Computed values

Task: estimate the SevenNet-l3i5 (machine-learned potential) result for Sn8AuCu [C222].
Answer: unit-cell volume 509.5 Å³ and number of atoms in the cell 20

Q: What does DFT (PBEsol) give for CrScC2 [Pmmn]?
A: The unit-cell volume is 159.2 Å³ and the number of atoms in the cell is 16.